Simulation summary

r2SCAN+U gives Sr3Co3O8 (P-3m1) a cell volume of 189.1 Å³ and a number of formula units Z of 1.